DFT results

Crystal	Space group	Method	L* (CIELAB colour)	CIELAB a*	b*	Metric chroma C*_ab
SrPt2Zn2	I4/mmm	r2SCAN	76	-2	-2	3
ErBe13	Fm-3c	r2SCAN	75	-1	4	4
MnRhGa	P63/mmc	r2SCAN	77	2	5	5
Y5Ni2Bi	I4/mcm, tetragonal	r2SCAN	75	3	7	8
Ca3Pt8Cu	R3m, rhombohedral	r2SCAN	81	0.00	3	3
SrCaSi2	Pmc2_1, orthorhombic	r2SCAN	72	-3	9	10
NaTeI4	I-4m2	r²SCAN+rVV10	76	-2	10	10
La2ScNiRh2Sn3	Amm2	r2SCAN	77	2	0.00	2
YPdAl4	Cmcm, orthorhombic	r2SCAN	81	1	-1	2
Mg3Cu7Zn2	R-3m, rhombohedral	r2SCAN	88	3	7	8
Ca2RhGa2	C2/m, monoclinic	r2SCAN	80	-1	6	6
Ba3Bi4	Cmcm	r²SCAN+rVV10	74	3	-1	3
Ba2PdSi3	Fmmm, orthorhombic	r2SCAN	62	8	-8	11
LaRhIn5	P4/mmm, tetragonal	r2SCAN	82	-1	3	3
NbPd2Cu	I4/mmm, tetragonal	r2SCAN	79	0.00	1	1
CuNiS2	I-42d, tetragonal	r2SCAN	83	-2	38	38